Computed values

SevenNet-0 (machine-learned potential) predicts that Mg₆Hf₂ZrIn₃ (C2/m, no. 12) has a unit cell volume (Z = 2) of 516.5 Å³ and a volume per atom of 21.52 Å³. PET-MAD-S 1.6 (machine-learned potential) predicts that V₅Ag (Cmmm, no. 65) has a unit cell volume of 167.5 Å³ and a number of atoms in the cell of 12. PBEsol gives 4H-Ag (P63/mmc) a unit cell volume (4 atoms) of 66.71 Å³. PBEsol predicts that CoPd (P-6m2) has a unit cell volume (Z = 1) of 25.66 Å³.